Within r2SCAN meta-GGA, SnPt2Li6 (R-3m, rhombohedral) is found to have a cell volume V (hexagonal axes, Z = 3) of 397.2 Å³ and a volume per atom of 14.71 Å³.
Within DFT (PBEsol), MgNi2B2 (I4/mmm) is found to have a cell volume V of 97.24 Å³ and a number of atoms in the cell of 10.
MoCuSrKO6 (F-43m, cubic) was studied in r2SCAN meta-GGA, where its cell volume V (40 atoms) equals 472.0 Å³ and its volume per atom equals 11.80 Å³.
La3TeI7 (P3m1, trigonal) was studied in optB86b-vdW, where its cell volume V equals 498.0 Å³ and its number of formula units Z equals 1.
SnNiAc (Pnma, orthorhombic) was studied in r2SCAN meta-GGA, where its cell volume V (12 atoms) equals 291.7 Å³.
ZnMg2Te3 (Cc, monoclinic) was studied in r2SCANh, where its cell volume V equals 765.8 Å³, its number of formula units Z equals 4 and its volume per atom equals 31.91 Å³.
CZGS (Ama2, orthorhombic) was studied in MACE-MPA-0 (machine-learned potential), where its cell volume V equals 611.1 Å³ and its number of atoms in the cell equals 32.
Be3Mg5S6Se2 (P3m1) was studied in M06-SX, where its cell volume V (Z = 1) equals 320.1 Å³.
Within HSE06+D3, UB2 (P6/mmm) is found to have a cell volume V of 31.77 Å³ and a number of formula units Z of 1.
Within r2SCAN meta-GGA, TcPbO3 (R-3c, rhombohedral) is found to have a cell volume V (hexagonal axes) of 378.6 Å³, a number of formula units Z of 6 and a volume per atom of 12.62 Å³.
Ti2CaBaO6 (Amm2, orthorhombic) was studied in rigid-ion Morse (force field) (remark: doubtful), where its cell volume V (20 atoms) equals 242.3 Å³ and its volume per atom equals 12.11 Å³.
GaNi2ReTi2 (P-3m1, trigonal) was studied in DFT (PBEsol), where its cell volume V (Z = 1) equals 79.26 Å³.
Within r2SCAN meta-GGA, AgAcOSe (P4/nmm, tetragonal) is found to have a cell volume V of 171.1 Å³ and a number of atoms in the cell of 8.
body-centered cubic metallic lead was studied in r2SCAN meta-GGA, where its cell volume V equals 61.60 Å³ and its number of atoms in the cell equals 2.
Within DFT-LDA, PbCo2Ge2 (P-3m1, trigonal) is found to have a cell volume V (5 atoms) of 76.58 Å³.
Within r2SCAN meta-GGA, Sc3PdAg3O8 (C2/m, monoclinic) is found to have a cell volume V of 426.6 Å³, a number of atoms in the cell of 30 and a volume per atom of 14.22 Å³.